Calculated properties

PET-OMat-S (machine-learned potential) predicts that Ag2SnSTe2 (space group Cmc2_1) has a volume of the unit cell of 742.3 Å³ and a number of atoms in the cell of 24. GGA-PBEsol gives barium diazide (Ba(N3)2) (space group P2_1/m) a unit cell volume of 221.3 Å³ and a number of atoms in the cell of 14.